compound & space group & functional & result \\
\hline
orthorhombic InScMgSe$_{3}$ & Cmcm, No. 63 & r²SCAN+rVV10 & unit cell volume (24 atoms) 599.8 Å³ \\
rhombohedral PbTaCSn & R3m, No. 160 & rev-vdW-DF2 & conventional cell volume (hexagonal axes, Z = 6) 516.1 Å³ \\
orthorhombic SnPdPr & Pnma, No. 62 & r2SCAN & unit-cell volume 286.8 Å³; number of formula units Z 4; volume per atom 23.90 Å³ \\
BaAg2P2 & I4/mmm & optB88-vdW & unit cell volume 216.7 Å³; number of atoms in the cell 10 \\
orthorhombic ZrSe$_{2}$ & Pnma, No. 62 & SevenNet-l3i5 (machine-learned potential) & unit cell volume (12 atoms) 256.6 Å³ \\
TiHf2Nb3C3 & R3 & PBEsol & unit-cell volume (hexagonal axes) 384.4 Å³; number of atoms in the cell 27 \\
orthorhombic VCoO$_{3}$ & Pnma, No. 62 & r2SCAN & volume of the unit cell (Z = 4) 203.6 Å³ \\
V6PdSi & Pm-3 & LDA & conventional cell volume 101.2 Å³; number of formula units Z 1; volume per atom 12.64 Å³ \\